DFT results

When antifluorite Na2Se (Fm-3m) is calculated with HSE06, the theoretical direct gap Eg,dir is 3.020 eV.
When rock salt rubidium iodide is calculated with HSE06, the theoretical direct gap Eg,dir is 4.839 eV. Experiment gives it a band gap of 6.1 eV (rocksalt).